Simulation summary

PET-OMAD-S (machine-learned potential) gives trigonal Ge₃STe₂ (space group P3̄m1) a unit cell volume (Z = 1) of 140.1 Å³.
PBEsol gives monoclinic Li₃PSe₃S (space group Cm) a cell volume V of 344.7 Å³, a number of formula units Z of 2 and a volume per atom of 21.54 Å³.
PBE gives fluorite-type SrCl₂ a unit cell volume of 348.9 Å³, a number of atoms in the cell of 12 and a volume per atom of 29.07 Å³.
r2SCAN+SOC predicts that tetragonal Cd₄Sb₂S (space group I4/mmm) has a unit cell volume (Z = 2) of 388.9 Å³.